{"formula": "BiSbS₂I₂", "sg": "Pm", "xc": "r²SCAN", "net magnetic moment [μB/formula unit]": 0.00}
{"formula": "molybdenum technetium germanide MoTc₂Ge", "sg": "Fm3̄m", "xc": "r²SCAN", "magnetic moment [μB per formula unit]": 0.00}
{"formula": "Li11Fe2N7", "sg": "P1", "xc": "r²SCAN", "magnetic moment per formula unit [μB]": 0.00}
{"formula": "strontium lanthanum antimonide SrLaSb", "sg": "I4/mmm", "xc": "r²SCAN+rVV10", "net moment [μB/formula unit]": 0.7}
{"formula": "Na4SiO4", "sg": "P-421c", "xc": "r²SCAN", "total spin moment [μB/formula unit]": 0.00}
{"formula": "potassium strontium gadolinium telluride KSr₂GdTe₄", "sg": "I4/mmm", "xc": "r²SCAN+rVV10", "net magnetic moment [μB per formula unit]": 0.00}
{"formula": "tantalum manganese antimonide TaMnSb", "sg": "Pnma", "xc": "PBE", "net magnetic moment [μB per formula unit]": 0.00}
{"formula": "Ba2Ni3Si3P6", "sg": "R32", "xc": "r²SCAN", "total magnetic moment [μB per formula unit]": 0.00}
{"formula": "cesium barium bismuth oxide CsBaBiO₄", "sg": "I4mm", "xc": "r²SCAN", "total moment μ_tot [μB per formula unit]": 0.00}
{"formula": "Fe6Sn3Si2Ge", "sg": "P-6m2", "xc": "PBE", "remark": "another spin order may be lower", "net magnetic moment [μB/formula unit]": 7.82}
{"formula": "cesium tin hydride CsSnH₃", "sg": "R3m", "xc": "r²SCAN+rVV10", "total spin moment [μB/formula unit]": 0.00}
{"formula": "Gd2OSeF2", "sg": "P63/m", "xc": "r²SCAN", "remark": "the magnetic order is undecided", "total moment μ_tot [μB per formula unit]": 0.00}